Computed values

According to HSE06 + SOC, ZrBeSi in No. 194 has an a-axis Seebeck coefficient α$_a$ (undoped, T = 300 K) of -18 μV/K, an a-axis Seebeck coefficient α$_a$ (undoped, T = 600 K) of -16 μV/K, an a-axis Seebeck coefficient α$_a$ (undoped, T = 900 K) of -13 μV/K, a thermopower S (undoped, c direction, 300 K) of -8 μV/K, a thermopower S (undoped, c direction, 600 K) of -16 μV/K and a thermopower S (undoped, c direction, 900 K) of -24 μV/K. At the r²SCAN + SOC level, AgAuAl$_2$O$_4$ in No. 187 (remark: The undoped crystal's own electrons and holes change the coefficient by 10 μV/K or more up to 10¹⁸ per cm³ at 600 K and up to 10¹⁹ at 900 K, and the second set's often at heavier doping and lower temperature too. Those values hang on the gap, and on giving electrons and holes the same relaxation time. r2SCAN usually makes a gap too narrow. HSE06 gives these bands a gap of 1.36 eV) shows an intrinsic Seebeck coefficient at 600 K of -19 μV/K and an intrinsic Seebeck coefficient at 900 K of -29 μV/K. At the HSE06 + SOC level, ZrTe$_5$ in No. 63 shows a thermopower S (undoped, c direction, 300 K) of -128 μV/K, a thermopower S (undoped, c direction, 600 K) of -109 μV/K and a thermopower S (undoped, c direction, 900 K) of -93 μV/K. At the HSE06 + SOC level, Rh$_2$MoO$_6$ in No. 136 shows an intrinsic Seebeck coefficient at 600 K of -246 μV/K and an intrinsic Seebeck coefficient at 900 K of -195 μV/K. At the HSE06 + SOC level, CuHg2AlTe4 in Pmn21 shows an intrinsic Seebeck coefficient at 600 K of -507 μV/K and an intrinsic Seebeck coefficient at 900 K of -345 μV/K. At the HSE06 + SOC level, HgIn2Se4 in I-4 shows an intrinsic Seebeck coefficient at 900 K of -539 μV/K. At the HSE06 + SOC level, SrBiO$_3$ in No. 12 shows a Seebeck coefficient S of the undoped material in its most conductive direction at 600 K of -401 μV/K, a Seebeck coefficient S of the undoped material in its most conductive direction at 900 K of -275 μV/K, a 600 K undoped thermopower along the axis of second-highest σ of 10 μV/K, a 900 K undoped thermopower along the axis of second-highest σ of -8 μV/K, a thermopower S at 600 K (undoped, direction of third-highest electrical conductivity) of -554 μV/K and a thermopower S at 900 K (undoped, direction of third-highest electrical conductivity) of -352 μV/K. At the r²SCAN + SOC level, ordered Ba$_{0.5}$Sr$_{1.5}$Si in No. 26 (remark: The undoped crystal's own electrons and holes change the coefficient by 10 μV/K or more up to 10¹⁹ per cm³ at 600 K and up to 10²⁰ at 900 K, and the second set's often at heavier doping and lower temperature too. Those values, of which some even have their sign reversed, hang on the gap, and on giving electrons and holes the same relaxation time. r2SCAN usually makes a gap too narrow. HSE06 gives these bands a gap of 0.56 eV) shows an a-axis Seebeck coefficient α$_a$ (undoped, T = 600 K) of -63 μV/K, an a-axis Seebeck coefficient α$_a$ (undoped, T = 900 K) of -116 μV/K, a Seebeck coefficient along b at zero doping and T = 300 K of -365 μV/K, a Seebeck coefficient along b at zero doping and T = 600 K of -253 μV/K and a Seebeck coefficient along b at zero doping and T = 900 K of -213 μV/K. According to HSE06 + SOC, BaCaSi in Pnma has an a-axis Seebeck coefficient α$_a$ (undoped, T = 600 K) of -79 μV/K, a Seebeck coefficient along b at zero doping and T = 600 K of -382 μV/K, a Seebeck coefficient along b at zero doping and T = 900 K of -275 μV/K, a thermopower S (undoped, c direction, 600 K) of -454 μV/K and a thermopower S (undoped, c direction, 900 K) of -311 μV/K. At the r²SCAN + SOC level, BaCu$_4$S$_3$ in No. 63 (remark: The undoped crystal's own electrons and holes change the coefficient by 10 μV/K or more up to 10¹⁸ per cm³ at 300 K, up to 10¹⁹ at 600 K and up to 10²⁰ at 900 K, and the second set's often at heavier doping and lower temperature too. Those values, of which some even have their sign reversed, hang on the gap, and on giving electrons and holes the same relaxation time. r2SCAN usually makes a gap too narrow. HSE06 gives these bands a gap of 0.88 eV) shows a thermopower S (undoped, c direction, 600 K) of -234 μV/K and a thermopower S (undoped, c direction, 900 K) of -202 μV/K. At the r²SCAN + SOC level, Zr$_2$NiRuSb$_2$ in No. 122 (remark: The undoped crystal's own electrons and holes change the coefficient by 10 μV/K or more up to 10¹⁸ per cm³ at 600 K and up to 10¹⁹ at 900 K, and the second set's often at heavier doping and lower temperature too. Those values, of which some even have their sign reversed, hang on the gap, and on giving electrons and holes the same relaxation time. HSE06 gives these bands a gap of 0.83 eV) shows an intrinsic Seebeck coefficient at 600 K of -78 μV/K and an intrinsic Seebeck coefficient at 900 K of -102 μV/K. According to r²SCAN + SOC, AgBi$_2$Se$_3$Cl in No. 11 (remark: The undoped crystal's own electrons and holes change the coefficient by 10 μV/K or more up to 10¹⁸ per cm³ at 600 K and up to 10¹⁹ at 900 K, and the second set's often at heavier doping and lower temperature too. Those values hang on the gap, and on giving electrons and holes the same relaxation time. r2SCAN usually makes a gap too narrow. HSE06 gives these bands a gap of 0.81 eV) has a Seebeck coefficient S of the undoped material in its most conductive direction at 300 K of -382 μV/K, a Seebeck coefficient S of the undoped material in its most conductive direction at 600 K of -159 μV/K, a Seebeck coefficient S of the undoped material in its most conductive direction at 900 K of -78 μV/K, a 300 K undoped thermopower along the axis of second-highest σ of 145 μV/K, a 600 K undoped thermopower along the axis of second-highest σ of 177 μV/K and a 900 K undoped thermopower along the axis of second-highest σ of 154 μV/K. According to r²SCAN + SOC, Sn3SeS2 in P-3m1 (remark: The undoped crystal's own electrons and holes change the coefficient by 10 μV/K or more up to 10¹⁹ per cm³ at 300 K, up to 10²⁰ at 600 K and up to 10²⁰ at 900 K, and the second set's often at heavier doping and lower temperature too. Those values, of which some even have their sign reversed, hang on the gap, and on giving electrons and holes the same relaxation time. r2SCAN usually makes a gap too narrow. HSE06 gives these bands a gap of 0.16 eV) has an a-axis Seebeck coefficient α$_a$ (undoped, T = 600 K) of -31 μV/K, an a-axis Seebeck coefficient α$_a$ (undoped, T = 900 K) of -15 μV/K and a thermopower S (undoped, c direction, 900 K) of -21 μV/K. At the r²SCAN + SOC level, ordered Hg$_{0.75}$Cd$_{0.25}$Te in No. 31 (remark: The undoped crystal's own electrons and holes change the coefficient by 10 μV/K or more up to 10¹⁹ per cm³ at 300 K, up to 10¹⁹ at 600 K and up to 10²⁰ at 900 K, and the second set's often at heavier doping and lower temperature too. Those values, of which some even have their sign reversed, hang on the gap, and on giving electrons and holes the same relaxation time. r2SCAN can close a real gap) shows a thermopower S (undoped, c direction, 300 K) of -98 μV/K, a thermopower S (undoped, c direction, 600 K) of -87 μV/K and a thermopower S (undoped, c direction, 900 K) of -81 μV/K. At the r²SCAN + SOC level, cubic CsPbCl$_3$ shows an intrinsic Seebeck coefficient at 600 K of 67 μV/K and an intrinsic Seebeck coefficient at 900 K of 48 μV/K. At the r²SCAN + SOC level, C12H2AgBr2N4 in P-1 (remark: The undoped crystal's own electrons and holes change the coefficient by 10 μV/K or more up to 10¹⁸ per cm³ at 300 K, up to 10²⁰ at 600 K and up to 10²⁰ at 900 K, and the second set's often at heavier doping and lower temperature too. Those values hang on the gap, and on giving electrons and holes the same relaxation time. r2SCAN usually makes a gap too narrow. HSE06 gives these bands a gap of 0.55 eV) shows a Seebeck coefficient S of the undoped material in its most conductive direction at 300 K of 16 μV/K, a Seebeck coefficient S of the undoped material in its most conductive direction at 600 K of 77 μV/K, a Seebeck coefficient S of the undoped material in its most conductive direction at 900 K of 82 μV/K, a 300 K undoped thermopower along the axis of second-highest σ of 133 μV/K, a 600 K undoped thermopower along the axis of second-highest σ of 89 μV/K and a 900 K undoped thermopower along the axis of second-highest σ of 72 μV/K.